When K3TaTe4 in R3c is calculated with PBE, the unit cell volume (hexagonal axes, 48 atoms) is 1958 Å³ and the volume per atom is 40.80 Å³. When Sm3Ir3Zn in Cmcm, no. 63 is calculated with r²SCAN, the unit cell volume (Z = 4) is 596.1 Å³. We ran rVV10 on C6H3Cl2NO2 in P21/m, no. 11 and found that its unit cell volume (28 atoms) is 345.8 Å³. We ran r2SCAN+rVV10 on TiSe2 (titanium diselenide) in R-3m, no. 166 and found that its unit cell volume (hexagonal axes) is 204.4 Å³ and its number of formula units Z is 3. We ran r2SCAN+D3(BJ) on InGa3Te3Se in P3m1, no. 156 and found that its unit cell volume is 242.2 Å³ and its number of atoms in the cell is 8. When TiO2 (titanium dioxide) in Pnma, no. 62 is calculated with Buckingham (force field), the unit cell volume is 205.3 Å³ and the number of formula units Z is 4. When cubic potassium hexabromostannate in Fm-3m, no. 225 is calculated with HSEsol, the unit cell volume (36 atoms) is 1165 Å³. We ran PBEsol on Mg2Ni4C in I41/amd, no. 141 and found that its unit cell volume (28 atoms) is 321.7 Å³. When BaIrSnO6 in P312, no. 149 is calculated with PBEsol, the unit cell volume (Z = 1) is 141.0 Å³. When Nb3CoNi2Si3 in P3m1 is calculated with MACE-MPA-0 (machine-learned potential), the unit cell volume is 136.2 Å³ and the number of formula units Z is 1. We ran r2SCAN+rVV10 on MgNi6O7 in R-3, no. 148 and found that its unit cell volume (hexagonal axes) is 376.7 Å³, its number of atoms in the cell is 42 and its volume per atom is 8.970 Å³. When VNiSi in F-43m is calculated with SevenNet-l3i5 (machine-learned potential), the unit cell volume is 164.0 Å³ and the number of atoms in the cell is 12. When Ga2SbP in P-4m2 is calculated with HSE06, the unit cell volume is 97.64 Å³ and the number of atoms in the cell is 4. We ran PBE0 on Cs2Ba2BiSb in P-4m2, no. 115 and found that its unit cell volume (Z = 2) is 645.6 Å³. When PbZnF4 in I41/a, no. 88 is calculated with r²SCAN, the unit cell volume is 358.1 Å³ and the number of atoms in the cell is 24. When CdMgSSe in P3m1 is calculated with PET-MAD-S 1.6 (machine-learned potential), the unit cell volume is 102.9 Å³ and the number of formula units Z is 1. We ran r²SCAN on LaMg10Ag2 in Fmmm and found that its unit cell volume is 1178 Å³ and its number of formula units Z is 4. We ran PBEsol on MgNi2O3 in C2/c, no. 15 (remark: not the ground state) and found that its unit cell volume is 215.8 Å³ and its number of formula units Z is 4. When Co3Ga2Ge in Cmmm, no. 65 is calculated with r²SCAN, the unit cell volume (12 atoms) is 140.4 Å³. We ran r2SCAN+SOC on D019 WIr3 and found that its unit cell volume (Z = 2) is 115.5 Å³. We ran PET-MAD-S 1.6+D3(BJ) (machine-learned potential) on Bi3SbSe3Te3 in R3m, no. 160 and found that its unit cell volume (hexagonal axes) is 934.3 Å³, its number of atoms in the cell is 30 and its volume per atom is 31.14 Å³. When HfP2O6F2 in P-3m1, no. 164 is calculated with r2SCAN+D4, the unit cell volume is 150.0 Å³, the number of formula units Z is 1 and the volume per atom is 13.64 Å³. We ran r²SCAN on K6CdTl6Pb6 in R-3, no. 148 and found that its unit cell volume (hexagonal axes, 57 atoms) is 2071 Å³ and its volume per atom is 36.33 Å³. When rock-salt ScN in Fm-3m is calculated with PBEsol, the unit cell volume (8 atoms) is 89.08 Å³. We ran LDA on GeBi3SbS7 in P3m1, no. 156 and found that its unit cell volume (12 atoms) is 277.0 Å³. When InAl5 in Pmmm is calculated with HSE06, the unit cell volume is 109.1 Å³ and the number of formula units Z is 1. We ran r²SCAN on YVOSe2 in C2/m, no. 12 and found that its unit cell volume (Z = 4) is 360.8 Å³. We ran r²SCAN on LiEu2Ge3 in C2/m, no. 12 and found that its unit cell volume is 549.6 Å³ and its number of atoms in the cell is 24. We ran PET-OMat-S (machine-learned potential) on TaNb3C4 in Pm-3m, no. 221 and found that its unit cell volume is 91.02 Å³, its number of formula units Z is 1 and its volume per atom is 11.38 Å³. When Ta3Ni2RuSi3 in Amm2, no. 38 is calculated with PBE, the unit cell volume is 253.1 Å³ and the number of atoms in the cell is 18. We ran r²SCAN on Hf3NiAu2Al3 in P-62m and found that its unit cell volume (Z = 1) is 155.3 Å³. When Ge4WSnO8 in P2/m, no. 10 is calculated with MACE-MPA-0 (machine-learned potential) (remark: doubtful: it relaxed to a cell whose proportions differ from the given one's by over 8%), the unit cell volume (Z = 1) is 217.3 Å³ and the volume per atom is 15.52 Å³.